Calculated properties

| Compound | Space group | Method | Ordinary-ray index of refraction at a wavelength of 589 nm | Refractive index for 589 nm light polarised parallel to the c-axis |
|---|---|---|---|---|
| LaMg3As3 | P63/mmc | r2SCAN+rVV10 shifted to the HSE06 gap | 3.67 | 3.88 |
| anti-Ruddlesden–Popper Bi2Ca4O | - | r2SCAN+rVV10 shifted to the HSE06 gap | 3.66 | 3.40 |